First-principles data

orthorhombic Ca2Pb in Pnma, #62 / GGA-PBEsol (remark: doubtful: two programs disagree under PBEsol) / unit cell volume 371.8 Å³ / number of formula units Z 4 / volume per atom 30.99 Å³
CaPtCu4 in P-6m2 / HISS+SOC / unit cell volume (6 atoms) 95.19 Å³ / volume per atom 15.87 Å³
tetragonal BiSiTe2Ti2 in P-4m2, #115 / r2SCAN+rVV10 / unit cell volume (Z = 1) 128.5 Å³ / volume per atom 21.42 Å³
zinc-blende GaAs in F-43m / PBE+D3(BJ) / volume of the unit cell (Z = 4) 183.3 Å³
orthorhombic Bi4S3Te3 in Pmn21, #31 / PET-OMAD-S+D3(BJ) (machine-learned potential) (remark: doubtful: it relaxed to a cell whose proportions differ from the given one's by over 8%) / volume of the conventional unit cell (20 atoms) 554.4 Å³
hexagonal Be6Rh4Y in P-6m2, #187 / r²SCAN / unit-cell volume 135.7 Å³ / number of formula units Z 1 / volume per atom 12.34 Å³
hexagonal Cu2GeSiY2 in P-6m2, #187 / r²SCAN / cell volume 113.2 Å³ / number of atoms in the cell 6
Pd / r²SCAN / unit cell volume 59.73 Å³ / number of atoms in the cell 4
monoclinic O6PuRa2Sr in P21/c, #14 / r2SCAN+U / unit cell volume 355.0 Å³ / number of formula units Z 2
hexagonal CrGa6Ti11 in P-62m, #189 / r²SCAN / unit-cell volume 287.1 Å³ / number of atoms in the cell 18
tetragonal S5Si2Sn in P41212, #92 / r2SCAN+rVV10 / cell volume V (Z = 8) 1493 Å³ / volume per atom 23.33 Å³
Cd4SSe2Te in Amm2 / LDA / cell volume 450.4 Å³ / number of formula units Z 2
cubic C7Ge in P-43m, #215 / GGA-PBEsol / volume of the unit cell 56.61 Å³ / number of formula units Z 1
monoclinic B4LuY3 in Cm, #8 / HSE / unit cell volume (16 atoms) 288.3 Å³ / volume per atom 18.02 Å³
SrCdF4 in R-3m / GGA-PBE / unit cell volume (hexagonal axes) 274.4 Å³ / number of atoms in the cell 18
trigonal Cd6S5Se in P3m1, #156 / PET-MAD-S 1.6 (machine-learned potential) / unit cell volume (Z = 1) 310.7 Å³
monoclinic Ca2CdS2Se2Zn in C2, #5 / r2SCAN-L / unit cell volume 450.2 Å³ / number of formula units Z 2
orthorhombic Br7Cs3Pu2 in Cmmm, #65 / r2SCAN+rVV10 / volume of the unit cell (24 atoms) 952.3 Å³
cubic Br3CsPb in Pm-3m, #221 / r²SCAN / cell volume 207.2 Å³ / number of atoms in the cell 5 / volume per atom 41.44 Å³
SrSe2 in C2/c / HSE / conventional cell volume (12 atoms) 353.4 Å³
monoclinic C7H8P4Te in P21, #4 / rVV10 / conventional cell volume (40 atoms) 538.5 Å³ / volume per atom 13.46 Å³
tetragonal O6SnSr2Zr in P4/m, #83 / rigid-ion Morse (force field) / unit cell volume 137.7 Å³ / number of atoms in the cell 10 / volume per atom 13.77 Å³
monoclinic S5Sb2 in P21/c, #14 / r2SCAN+rVV10 / unit cell volume 699.7 Å³ / number of formula units Z 4 / volume per atom 24.99 Å³
orthorhombic H2Sr / LDA / unit-cell volume (Z = 4) 165.9 Å³